First-principles data

hexagonal BrCl3Cu3 (No. 176) by r²SCAN+U+rVV10 → ρ × λ (worst axis) 69.3 ×10⁻¹⁶ Ω m², transport spin polarisation -20 %
orthorhombic C2InLiN4 (No. 60) by DFT-r2SCAN → average Li vibrational frequency ω_av 245 cm^-1, average In vibrational frequency ω_av 154 cm^-1, average C vibrational frequency ω_av 864 cm^-1, average N vibrational frequency ω_av 580 cm^-1